With DFT (r2SCAN), we obtain for TaNb3Au8 (space group Immm) a volume of the unit cell of 412.3 Å³ and a number of formula units Z of 2.
With DFT-PBE, we obtain for Te2MoO9 (space group P4/mmm, #123) a unit-cell volume (Z = 1) of 168.7 Å³ and a volume per atom of 14.06 Å³.
Calculations on zinc-blende CdTe (space group F-43m, #216) with DFT-PBE yield a unit cell volume (8 atoms) of 291.2 Å³.
Calculations on MoCdSrBaO6 (space group F-43m, #216) with PET-MAD-S 1.6 (machine-learned potential) yield a unit-cell volume of 566.8 Å³ and a number of atoms in the cell of 40.
With rev-vdW-DF2, we obtain for Ge2Te3 (space group P-31m, #162) a cell volume V (10 atoms) of 295.0 Å³.
With PET-MAD-S 1.6 (machine-learned potential), we obtain for Al3B3N5P (space group Cm) a unit cell volume (Z = 2) of 252.0 Å³.
Calculations on 1T-ZrTe2 with HSE06+D3(BJ) yield a unit cell volume of 83.19 Å³ and a number of atoms in the cell of 3.
With DFT (r2SCAN), we obtain for LiCdIn2P3 (space group I-4m2) a unit cell volume (14 atoms) of 319.1 Å³.
With PET-OMat-S (machine-learned potential), we obtain for FeSr2BaO5 (space group Immm, #71) a volume of the unit cell of 276.5 Å³ and a number of formula units Z of 2.
Calculations on TiZr2HfO8 (space group P-4m2, #115) with MACE-MPA-0 (machine-learned potential) yield a volume of the unit cell (12 atoms) of 135.6 Å³.
With rVV10, we obtain for MnMg2I3Br3 (space group P1, #1) a volume of the conventional unit cell of 278.4 Å³ and a number of atoms in the cell of 9.
With r²SCANh, we obtain for Zn2SnSiAs4 (space group I-4) a unit cell volume of 371.5 Å³ and a number of formula units Z of 2.
With DFT (r2SCAN), we obtain for Nb2LiCS2 (space group P-3m1, #164) a conventional cell volume (Z = 1) of 86.34 Å³ and a volume per atom of 14.39 Å³.
With DFT (r2SCAN), we obtain for LiCsSe (space group P213, #198) a unit cell volume (Z = 4) of 364.3 Å³.
Calculations on α-Al with EAM (force field) yield a cell volume of 66.43 Å³ and a number of atoms in the cell of 4.
Calculations on Hf2MoAu (space group P4/mmm) with hybrid DFT (HSE06) yield a cell volume V of 75.40 Å³ and a number of formula units Z of 1.
Calculations on Ni4Fe5 (space group I4/mmm, #139) with DFT (r2SCAN) yield a conventional cell volume (18 atoms) of 203.6 Å³ and a volume per atom of 11.31 Å³.
Calculations on TiHfN (space group Pmn21, #31) with DFT-PBEsol yield a volume of the conventional unit cell (6 atoms) of 81.30 Å³ and a volume per atom of 13.55 Å³.
With SevenNet-0 (machine-learned potential), we obtain for Ag2RhCoTe8 (space group C2/m, #12) a volume of the unit cell of 646.3 Å³, a number of atoms in the cell of 24 and a volume per atom of 26.93 Å³.
Calculations on Bi2Zn2SrBa3Sb2 (space group Pm, #6) with DFT-PBEsol yield a unit cell volume (10 atoms) of 347.5 Å³.
Calculations on HfNb2Si6 (space group C222, #21) with DFT (r2SCAN) yield a cell volume V (18 atoms) of 270.0 Å³.
Calculations on Ni2CuCo3Mn2 (space group Fmmm, #69) with DFT-PBEsol yield a conventional cell volume (Z = 4) of 339.7 Å³.
Calculations on AlFe (space group P6/mmm, #191) with DFT (r2SCAN) yield a cell volume V (Z = 3) of 89.46 Å³.
Calculations on SrAu2Zn3 (space group P6/mmm) with DFT-PBEsol yield a unit cell volume (6 atoms) of 113.9 Å³.